According to DFT-r2SCAN, BaPd2Ga (P6_3/mmc) has an energy above the convex hull of 23 meV/atom, an E_coh of 3.98 eV per atom, a Fermi-level density of states of 0.47 per eV per atom, a bare Sommerfeld coefficient of 4.48 mJ/(mol K²) and a density ρ of 7.37 g cm⁻³.

According to DFT-r2SCAN, Ti2IrAu2 (Cmmm) has an energy above the convex hull of 93 meV/atom, an E_coh of 5.25 eV per atom, a Fermi-level density of states of 0.69 per eV per atom, a bare Sommerfeld coefficient of 8.15 mJ/(mol K²), a density ρ of 13.64 g cm⁻³ and a formation energy per atom including spin-orbit coupling of -0.590 eV per atom.

According to DFT-r2SCAN, Nb2BS (P6_3/mmc) has an energy above the convex hull of 0.0 meV/atom, an E_coh of 6.52 eV per atom, a Fermi-level density of states of 0.32 per eV per atom, a bare Sommerfeld coefficient of 3.04 mJ/(mol K²) and a density ρ of 6.68 g cm⁻³.

At the DFT-r2SCAN level, MgPd6Pt5 (Cmmm) shows an energy above the convex hull of 31 meV/atom, an E_coh of 4.76 eV per atom, a Fermi-level density of states of 1.22 per eV per atom, a bare Sommerfeld coefficient of 34.4 mJ/(mol K²), a density ρ of 15.04 g cm⁻³ and a formation energy per atom including spin-orbit coupling of -0.203 eV per atom.

According to DFT-r2SCAN, NbPt2Cu (I4/mmm) has an energy above the convex hull of 26 meV/atom, an E_coh of 6.00 eV per atom, a Fermi-level density of states of 0.41 per eV per atom, a bare Sommerfeld coefficient of 3.84 mJ/(mol K²), a density ρ of 15.3 g cm⁻³ and a formation energy per atom including spin-orbit coupling of -0.567 eV per atom.

According to DFT-r2SCAN, TaIrSi (Pnma) has an energy above the convex hull of 0.0 meV/atom, an E_coh of 7.46 eV per atom, a Fermi-level density of states of 0.17 per eV per atom, a bare Sommerfeld coefficient of 1.20 mJ/(mol K²), a density ρ of 15.14 g cm⁻³ and a formation energy per atom including spin-orbit coupling of -0.871 eV per atom.

According to DFT-r2SCAN, RbPdTl (P2_1/m) has an energy above the convex hull of 0.0 meV/atom, an E_coh of 2.52 eV per atom, a Fermi-level density of states of 0.28 per eV per atom, a bare Sommerfeld coefficient of 1.98 mJ/(mol K²), a density ρ of 6.75 g cm⁻³ and a formation energy per atom including spin-orbit coupling of -0.231 eV per atom.

According to DFT-r2SCAN, LaMgCu10 (Pmmm) has an energy above the convex hull of 37 meV/atom, an E_coh of 3.80 eV per atom, a Fermi-level density of states of 0.39 per eV per atom, a bare Sommerfeld coefficient of 11.2 mJ/(mol K²) and a density ρ of 7.61 g cm⁻³.

At the DFT-r2SCAN level, Ti4FeGe3 (I4/mcm) shows an energy above the convex hull of 32 meV/atom, an E_coh of 5.01 eV per atom, a Fermi-level density of states of 0.59 per eV per atom, a bare Sommerfeld coefficient of 11.20 mJ/(mol K²) and a density ρ of 6.37 g cm⁻³.

At the DFT-r2SCAN level, Hf2Rh2Sn (P4/mbm) shows an energy above the convex hull of 32 meV/atom, an E_coh of 6.18 eV per atom, a Fermi-level density of states of 0.26 per eV per atom, a bare Sommerfeld coefficient of 3.05 mJ/(mol K²), a density ρ of 12.34 g cm⁻³ and a formation energy per atom including spin-orbit coupling of -0.810 eV per atom.

According to DFT-r2SCAN, NiPt12Ga3 (P4/mmm) has an energy above the convex hull of 36 meV/atom, an E_coh of 5.43 eV per atom, a Fermi-level density of states of 0.91 per eV per atom, a bare Sommerfeld coefficient of 34.2 mJ/(mol K²), a density ρ of 18.3 g cm⁻³ and a formation energy per atom including spin-orbit coupling of -0.327 eV per atom.

According to DFT-r2SCAN, Mg2MoB6 (P6/mmm) has an energy above the convex hull of 0.0 meV/atom, an E_coh of 5.45 eV per atom, a Fermi-level density of states of 0.13 per eV per atom, a bare Sommerfeld coefficient of 2.88 mJ/(mol K²) and a density ρ of 4.28 g cm⁻³.

According to r2SCAN+rVV10, Rb2TlPuSe4 (P2/m) has an energy above the convex hull of 69 meV/atom, an E_coh of 3.57 eV per atom, a Fermi-level density of states of 0.29 per eV per atom, a bare Sommerfeld coefficient of 5.52 mJ/(mol K²), a density ρ of 6.20 g cm⁻³ and a formation energy per atom including spin-orbit coupling of -1.240 eV per atom.

According to DFT-r2SCAN, Ta3PdAl2C (Fd-3m) has an energy above the convex hull of 0.0 meV/atom, an E_coh of 6.81 eV per atom, a Fermi-level density of states of 0.36 per eV per atom, a bare Sommerfeld coefficient of 5.95 mJ/(mol K²), a density ρ of 11.72 g cm⁻³ and a formation energy per atom including spin-orbit coupling of -0.706 eV per atom.

According to DFT-r2SCAN, TiV2Cu (P4mm) has an energy above the convex hull of 66 meV/atom, an E_coh of 4.49 eV per atom, a Fermi-level density of states of 0.96 per eV per atom, a bare Sommerfeld coefficient of 9.08 mJ/(mol K²) and a density ρ of 6.28 g cm⁻³.

At the DFT-r2SCAN level, NiAs-type NiBi shows an energy above the convex hull of 24 meV/atom, an E_coh of 3.44 eV per atom, a Fermi-level density of states of 0.63 per eV per atom, a bare Sommerfeld coefficient of 2.94 mJ/(mol K²), a density ρ of 11.56 g cm⁻³ and a formation energy per atom including spin-orbit coupling of 0.085 eV per atom. When NiBi (P63/mmc) is measured, the formation enthalpy is -0.0404 eV/atom.

According to DFT-r2SCAN, FePd4Au3 (P4/mmm) has an energy above the convex hull of 0.0 meV/atom, an E_coh of 4.06 eV per atom, a Fermi-level density of states of 0.31 per eV per atom, a bare Sommerfeld coefficient of 5.84 mJ/(mol K²), a density ρ of 14.25 g cm⁻³ and a formation energy per atom including spin-orbit coupling of -0.146 eV per atom.

According to DFT-r2SCAN, Sr2MgPt3Sb4 (P-4m2) has an energy above the convex hull of 73 meV/atom, an E_coh of 4.10 eV per atom, a Fermi-level density of states of 0.26 per eV per atom, a bare Sommerfeld coefficient of 6.1 mJ/(mol K²), a density ρ of 8.77 g cm⁻³ and a formation energy per atom including spin-orbit coupling of -0.826 eV per atom.

According to DFT-r2SCAN, Sr2Pd6SiP (R-3m) has an energy above the convex hull of 31 meV/atom, an E_coh of 4.41 eV per atom, a Fermi-level density of states of 0.43 per eV per atom, a bare Sommerfeld coefficient of 10.0 mJ/(mol K²) and a density ρ of 7.34 g cm⁻³.

At the DFT-r2SCAN level, Zr2Ta3Fe (R-3m) shows an energy above the convex hull of 18 meV/atom, an E_coh of 6.69 eV per atom, a Fermi-level density of states of 0.74 per eV per atom, a bare Sommerfeld coefficient of 10.44 mJ/(mol K²), a density ρ of 11.54 g cm⁻³ and a formation energy per atom including spin-orbit coupling of -0.041 eV per atom.

According to DFT-r2SCAN, Mg2TaRh5B2 (P4/mbm) has an energy above the convex hull of 29 meV/atom, an E_coh of 5.70 eV per atom, a Fermi-level density of states of 0.24 per eV per atom, a bare Sommerfeld coefficient of 5.5 mJ/(mol K²), a density ρ of 9.56 g cm⁻³ and a formation energy per atom including spin-orbit coupling of -0.608 eV per atom.

At the DFT-r2SCAN level, YRuAl (Pnma) shows an energy above the convex hull of 18 meV/atom, an E_coh of 5.26 eV per atom, a Fermi-level density of states of 0.47 per eV per atom, a bare Sommerfeld coefficient of 3.36 mJ/(mol K²) and a density ρ of 6.37 g cm⁻³.

According to DFT-r2SCAN, Sr4In2Ga (R-3m) has an energy above the convex hull of 86 meV/atom, an E_coh of 2.52 eV per atom, a Fermi-level density of states of 0.48 per eV per atom, a bare Sommerfeld coefficient of 7.91 mJ/(mol K²) and a density ρ of 4.16 g cm⁻³.

At the DFT-r2SCAN level, Mg3RhPd2 (P-3m1) shows an energy above the convex hull of 0.0 meV/atom, an E_coh of 3.80 eV per atom, a Fermi-level density of states of 0.16 per eV per atom, a bare Sommerfeld coefficient of 2.28 mJ/(mol K²) and a density ρ of 7.06 g cm⁻³.

According to DFT-r2SCAN, NiCu2Ga8 (C2/m) has an energy above the convex hull of 112 meV/atom, an E_coh of 3.24 eV per atom, a Fermi-level density of states of 0.35 per eV per atom, a bare Sommerfeld coefficient of 9.0 mJ/(mol K²) and a density ρ of 7.24 g cm⁻³.

According to r2SCAN+U, YCdCr2O8 (I-4m2) has an energy above the convex hull of 26 meV/atom, a Fermi-level density of states of 0.07 per eV per atom, a bare Sommerfeld coefficient of 1.9 mJ/(mol K²) and a density ρ of 4.56 g cm⁻³.

At the r2SCAN+rVV10 level, AgIn4SnSe8 (R3m) shows an energy above the convex hull of 26 meV/atom, an E_coh of 3.34 eV per atom, a Fermi-level density of states of 0.18 per eV per atom, a bare Sommerfeld coefficient of 6.0 mJ/(mol K²), a density ρ of 5.90 g cm⁻³ and a formation energy per atom including spin-orbit coupling of -0.561 eV per atom.

According to DFT-r2SCAN, TaCrB2 (Amm2) has an energy above the convex hull of 80 meV/atom, an E_coh of 6.53 eV per atom, a Fermi-level density of states of 0.52 per eV per atom, a bare Sommerfeld coefficient of 4.92 mJ/(mol K²), a density ρ of 10.77 g cm⁻³ and a formation energy per atom including spin-orbit coupling of -0.575 eV per atom.

According to DFT-r2SCAN, VNi3Pt6 (P21/m) has an energy above the convex hull of 33 meV/atom, an E_coh of 5.53 eV per atom, a Fermi-level density of states of 0.84 per eV per atom, a bare Sommerfeld coefficient of 19.8 mJ/(mol K²), a density ρ of 16.75 g cm⁻³ and a formation energy per atom including spin-orbit coupling of -0.248 eV per atom.

According to DFT-r2SCAN, Ni5Zn2Ga (I4/mmm) has an energy above the convex hull of 23 meV/atom, an E_coh of 3.87 eV per atom, a Fermi-level density of states of 0.54 per eV per atom, a bare Sommerfeld coefficient of 10.16 mJ/(mol K²) and a density ρ of 9.07 g cm⁻³.

At the DFT-r2SCAN level, Ti2V2Mo3 (R-3m) shows an energy above the convex hull of 38 meV/atom, an E_coh of 5.16 eV per atom, a Fermi-level density of states of 0.93 per eV per atom, a bare Sommerfeld coefficient of 15.26 mJ/(mol K²) and a density ρ of 7.53 g cm⁻³.

According to DFT-r2SCAN, VIr2Pd (Amm2) has an energy above the convex hull of 82 meV/atom, an E_coh of 6.14 eV per atom, a Fermi-level density of states of 0.67 per eV per atom, a bare Sommerfeld coefficient of 6.32 mJ/(mol K²), a density ρ of 16.15 g cm⁻³ and a formation energy per atom including spin-orbit coupling of -0.381 eV per atom.